First-principles data

Formula  Symmetry  Method  Drude plasma energy ħΩ_p [eV]  v_F,rms [×10⁵ m/s]  Resistivity–mean free path product (ρλ) [×10⁻¹⁶ Ω m²]  Smallest principal plasma frequency [eV]  Drude plasma energy (maximum over directions) [eV]  Best-axis ρλ [×10⁻¹⁶ Ω m²]
trigonal Gd2HfN3  P-3m1, no. 164  r2SCAN meta-GGA  4.74  8.16  18.3  3.52  5.25  15.2